Computed values

Compound	Space group	Functional	Net magnetic moment [μB per formula unit]
barium lead titanium oxide Ba2Pb2Ti3O10	C2	r2SCAN+rVV10	0.00